Simulation summary

Tl2Mg3Te4 (P-3m1) / r2SCAN+rVV10 / unit cell volume (Z = 2) 605.0 Å³ / volume per atom 33.61 Å³
Fe3Sn (Fm-3m) / r2SCAN meta-GGA / conventional cell volume 219.5 Å³ / number of atoms in the cell 16 / volume per atom 13.72 Å³